First-principles data

Task: estimate the r²SCAN result for strontium yttrium tantalate [#12].
Answer: field gradient Vzz (Sr) -5.16 ×10²¹ V/m², field gradient's asymmetry (Sr) 0.55, quadrupole coupling size (Sr) 38.1 MHz, highest NQR line (Sr) 6.19 MHz, field gradient Vzz (Y) -2.95 ×10²¹ V/m² and field gradient's asymmetry (Y) 0.28

Q: What does AM05 give for InHgSc2 [#225]?
A: The lowest optical phonon at the zone centre (negative if imaginary) is 89.53 cm⁻¹.

Q: What does r²SCAN give for Cu4Y2GeSi3 [#115]?
A: The nearest neighbours (Cu–Si) is 2.31 Å, the nearest neighbours (Cu–Ge) is 2.42 Å and the nearest neighbours (Y–Si) is 3.05 Å.

Task: estimate the GGA-PBEsol result for ZnBeGe2As4 [#82].
Answer: lowest optical phonon at the zone centre (negative if imaginary) 80.92 cm⁻¹, mean lattice thermal conductivity at 300 K 24.42 W/(m K), lattice thermal conductivity across the c axis at 300 K 25.13 W/(m K), lattice thermal conductivity along the c axis at 300 K 23.01 W/(m K) and mean lattice thermal conductivity at 300 K with a single isotope of each element 25.49 W/(m K)

Task: estimate the r²SCAN result for PtRuNi6 [#123].
Answer: elastic constant (C11) 300 GPa, elastic constant (C12) 182 GPa, elastic constant (C13) 178 GPa, elastic constant (C33) 300 GPa, elastic constant (C44) 128 GPa and elastic constant (C66) 132 GPa

Q: What does r²SCAN give for SrPt2Sb2 [I4/mmm]?
A: The formation energy is -0.7 eV/atom.

Task: estimate the r²SCAN+rVV10 result for Fe5K7S10 [#15].
Answer: calculated band gap 1.0 eV

Q: What does r²SCAN give for Au2LaSi2 [#139]?
A: The resistivity at 300 K (a) is 19 μΩ cm and the resistivity at 300 K (c) is 16 μΩ cm.

Q: What does r²SCAN with HSE06 band edges give for a Cl dopant on an O site (ClO) in majindeite (Mo3Mg2O8) (2a (0, 0, 0.05))?
A: The emission width at 300 K (hole capture at charge 0) is 0.49 eV.

Q: What does r²SCAN give for ScNi6Al6 [Immm]?
A: The volume is 13 Å³/atom.

Q: What does r²SCAN give for LiScTl2 [P4/mmm]?
A: The states at Fermi level with spin-orbit coupling is 0.48 per eV per atom.

Q: What does HSE give for CrMoN [#129] (remark: without LO-TO splitting)?
A: The highest zone-center phonon is 581 cm-1.